Calculated properties

Na2P (P-6m2); r2SCAN; unit cell volume (9 atoms): 214.0 Å³; volume per atom: 23.78 Å³
Na3Cd4 (Immm); r2SCAN+rVV10; cell volume: 329.7 Å³; number of formula units Z: 2
ZrRhAg2 (I4/mmm); HSE06; cell volume V: 135.7 Å³; number of atoms in the cell: 8
NaGaCr2O4 (P21/m); r2SCAN+U; unit cell volume (Z = 2): 188.2 Å³
S (P3121); PW91 (remark: doubtful: it relaxed to a cell whose proportions differ from the given one's by over 8%); conventional cell volume (3 atoms): 84.15 Å³
BaAu3Si (P4/nmm); SOGGA; volume of the conventional unit cell: 216.3 Å³; number of formula units Z: 2; volume per atom: 21.63 Å³
Gd2FeI2 (R-3m); r2SCAN+rVV10; conventional cell volume (hexagonal axes): 468.3 Å³; number of formula units Z: 3
Rb2KAu3Sb2 (R-3m); PBEsol; cell volume V (hexagonal axes): 755.2 Å³; number of formula units Z: 3
Pt4Au5 (I4/mmm); r2SCAN; cell volume (18 atoms): 296.1 Å³; volume per atom: 16.45 Å³
Zr2FeRh (Cmmm); PBEsol (remark: doubtful: it relaxed to a cell whose proportions differ from the given one's by over 8%); volume of the conventional unit cell: 130.7 Å³; number of formula units Z: 2
Ta6Cd3Ag (Amm2); PBEsol; cell volume V: 365.0 Å³; number of formula units Z: 2
TaNb2Al (P4/mmm); r2SCAN+SOC; volume of the unit cell (Z = 1): 69.65 Å³; volume per atom: 17.41 Å³